At the r2SCAN+rVV10 level, C12H12Br6N6Re (P-1, triclinic) shows an enthalpy of formation of -0.10 eV per atom.

According to r2SCAN+U, PbPuF6 (R-3m) has an enthalpy of formation of -3.32 eV per atom.

At the r2SCAN+D3 level, CuAs2O4 (P42/mbc) shows an enthalpy of formation of -1.13 eV per atom.

According to r2SCAN-L, ordered Cd0.5Hg0.5S0.5Te0.5 (Cm, monoclinic) (remark: doubtful: it includes the strain energy of another functional's geometry) has an enthalpy of formation of -0.36 eV per atom.

According to LDA, Ag2ZnSiSe2Te2 (C2, monoclinic) (remark: doubtful: it includes the strain energy of another functional's geometry) has an enthalpy of formation of -0.06 eV per atom.

According to rVV10, ordered ZrS0.5Se0.5Te (P3m1, trigonal) has an enthalpy of formation of -1.00 eV per atom.

At the PBEsol level, NbNi2Mg (P4/mmm, tetragonal) shows an enthalpy of formation of -0.13 eV per atom.

According to r²SCAN, double perovskite Rb2NaInF6 has an enthalpy of formation of -3.02 eV per atom.